Simulation summary

r2SCAN+U predicts that ZnNiTi(PO<sub>4</sub>)<sub>3</sub> [R3c] has a net spin moment of 0.06 μ_B/atom.

DFT (PBEsol) gives CoNi3Al2 [Pmmm] (spins up-up-down) a net spin moment of 0.11 μ_B/atom.

r2SCAN meta-GGA predicts that rubidium dititanate (Rb<sub>2</sub>Ti<sub>2</sub>O<sub>5</sub>) [P-43m] has a net spin moment of 0.00 μ_B/atom.

OFR2 predicts that ZrRuMnAl [F-43m] has a net spin moment of 0.51 μ_B/atom.

HSE06 hybrid DFT gives Sc2WO6 [P42/mnm] a net spin moment of 0.00 μ_B/atom.

HSE06 hybrid DFT predicts that Ge<sub>2</sub>Po<sub>3</sub>O<sub>10</sub> [P-1] has a net spin moment of 0.00 μ_B/atom.

r2SCAN meta-GGA predicts that Sr<sub>3</sub>BiO<sub>6</sub> [R-3] has a net spin moment of 0.10 μ_B/atom.

DFT (PBEsol) predicts that Mn<sub>3</sub>Fe<sub>2</sub>Co [Cm] has a net spin moment of 1.53 μ_B/atom.

r2SCAN meta-GGA gives La<sub>2</sub>MgPd [P4/mmm] a net spin moment of 0.00 μ_B/atom.

r2SCAN meta-GGA predicts that CePd6O8 [Cmmm] (remark: the magnetic order is undecided) has a net spin moment of 0.01 μ_B/atom.

r2SCAN meta-GGA predicts that Zr<sub>5</sub>AlGe<sub>2</sub>N [Cmcm] has a net spin moment of 0.00 μ_B/atom.

r2SCAN+U predicts that CeNiUO<sub>6</sub> [P-31c] has a net spin moment of 0.22 μ_B/atom.

r2SCAN meta-GGA predicts that La<sub>9</sub>Sn<sub>3</sub>N<sub>2</sub> [P-3m1] has a net spin moment of 0.22 μ_B/atom.

r2SCAN meta-GGA predicts that TiNbRu<sub>2</sub> [Fm-3m] has a net spin moment of 0.00 μ_B/atom.

r2SCAN meta-GGA predicts that Ti<sub>3</sub>MnN [Pm-3m] has a net spin moment of 0.50 μ_B/atom.

r2SCAN meta-GGA gives Cs<sub>3</sub>RuOF<sub>5</sub> [I4mm] a net spin moment of 0.00 μ_B/atom.

r2SCAN+rVV10 predicts that EuGa<sub>2</sub>Te<sub>4</sub> [Cccm] has a net spin moment of 0.00 μ_B/atom.

r2SCAN meta-GGA predicts that V2Ag3Sb4 [P63/mmc] has a net spin moment of 0.00 μ_B/atom.

r2SCAN+rVV10 gives Mn<sub>2</sub>TiSe<sub>6</sub> [C2/m] a net spin moment of 0.00 μ_B/atom.

r2SCAN meta-GGA predicts that Rb2MgMoO2(PO4)2 [P1] has a net spin moment of 0.00 μ_B/atom.

HSE06 hybrid DFT predicts that NiCo<sub>6</sub>Ag [P4/mmm] (at 3 GPa) (remark: doubtful: the cell isn't fully relaxed) has a net spin moment of 1.58 μ_B/atom.

r2SCAN+U gives Co<sub>5</sub>(P<sub>2</sub>O<sub>7</sub>)<sub>4</sub> [P-1] a net spin moment of 0.00 μ_B/atom.

revTPSS predicts that L12 ScPt3 [Pm-3m] has a net spin moment of 0.00 μ_B/atom.

r2SCAN+rVV10 predicts that Cs<sub>2</sub>TlInAs<sub>2</sub> [Ibam] has a net spin moment of 0.00 μ_B/atom.